Q: What does PBEsol give for InAsO4 [I41/a] (remark: doubtful)?
A: The m_h* (harmonic average over directions) is 2.761 m_0.

Task: estimate the TM result for Zn substituting for Mg in LiNbO3-type MgTiO3 [R3c] (1 in 8) (remark: doubtful: it includes the strain energy of another functional's geometry).
Answer: substitution energy 3.01 eV

Task: estimate the r2SCAN result for tetragonal AlRu₄Sc₅ [P4/mmm, #123].
Answer: formation energy -0.59 eV per atom

Q: What does PBEsol give for orthorhombic AuY₂Ge [Amm2, #38]?
A: The lowest zone-centre optic mode frequency (negative when imaginary) is 83.99 1/cm.